Q: What does PBEsol+SOC give for Ni7Ag2 (P-62m) (remark: another spin order may be lower)?
A: The magnetic moment is 3.92 μB/formula unit.

Q: What does DFT (PBE) give for CoAl3 (P42/mnm)?
A: The magnetic moment is 0.00 μB/formula unit.

Task: estimate the r2SCAN meta-GGA result for ZnCdKF₆ (P312, trigonal).
Answer: magnetic moment 1.00 μB/formula unit

Task: estimate the BEEF-vdW result for Al₂Fe₅V (R3̄m, rhombohedral) (remark: doubtful; another spin order may be lower).
Answer: magnetic moment 3.17 μB/formula unit

Q: What does r2SCAN meta-GGA give for 1T-manganese diselenide?
A: The magnetic moment is 3.02 μB/formula unit.

Task: estimate the r²SCAN+rVV10 result for ZrSeF2 (I4/mmm).
Answer: magnetic moment 0.00 μB/formula unit

Task: estimate the N12 result for Cu₃NiCo₃ (Fmm2, orthorhombic) (remark: another spin order may be lower).
Answer: magnetic moment 4.85 μB/formula unit

Task: estimate the r²SCAN+U result for CaMnO3 (Pnma).
Answer: magnetic moment 0.00 μB/formula unit

Task: estimate the HSE06 hybrid DFT result for La2NiMnO6 (P21/c).
Answer: magnetic moment 5.0 μB/formula unit

Task: estimate the r2SCAN meta-GGA result for Rb2TaNbO6 (R3m).
Answer: magnetic moment 0.00 μB/formula unit

Q: What does r²SCAN+D3(BJ) give for VHfSe₂Te₂ (P3̄m1, trigonal) (remark: another spin order may be lower)?
A: The magnetic moment is 1.24 μB/formula unit.

Q: What does DFT (PBEsol) give for Cr₃SiO₈ (Pmmm, orthorhombic) (remark: another spin order may be lower)?
A: The magnetic moment is 6.0 μB/formula unit.

Task: estimate the r2SCAN meta-GGA result for SrAg2Sn2 (I4/mmm).
Answer: magnetic moment 0.00 μB/formula unit

Task: estimate the r²SCAN+rVV10 result for NbKO₂ (P6̄m2, hexagonal).
Answer: magnetic moment 0.00 μB/formula unit

Q: What does r2SCAN meta-GGA give for FeCoKS₂ (I4̄m2, tetragonal)?
A: The magnetic moment is 6.0 μB/formula unit.

Q: What does DFT (PBE) give for MnFePtAl (F-43m)?
A: The magnetic moment is 4.05 μB/formula unit.

Task: estimate the DFT (PBEsol) result for Al₃Co₄V (P4/mmm, tetragonal) (remark: another spin order may be lower).
Answer: magnetic moment 2.08 μB/formula unit

Q: What does r2SCAN meta-GGA give for MgCa₄S₅ (Immm, orthorhombic)?
A: The magnetic moment is 0.00 μB/formula unit.

Task: estimate the r2SCAN meta-GGA result for Hf2Ti2VMn6Si (P-3m1).
Answer: magnetic moment 8.24 μB/formula unit

Q: What does r²SCAN+rVV10 give for Al₂Cu₂Te₃Se (Pmn2₁, orthorhombic)?
A: The magnetic moment is 0.00 μB/formula unit.

Q: What does DFT (PBEsol) give for Co₃Rh₂ (I4/mmm, tetragonal)?
A: The magnetic moment is 5.13 μB/formula unit.

Task: estimate the r²SCAN+rVV10 result for W₃Mg₂Na₁₂O₁₇ (P1̄, triclinic).
Answer: magnetic moment 0.00 μB/formula unit

Q: What does r²SCAN+rVV10 give for Cd₃Ir₄Fe (P4/mmm, tetragonal) (remark: another spin order may be lower)?
A: The magnetic moment is 4.46 μB/formula unit.

Task: estimate the r²SCAN+rVV10 result for Sc2GeTe (R-3m).
Answer: magnetic moment 0.00 μB/formula unit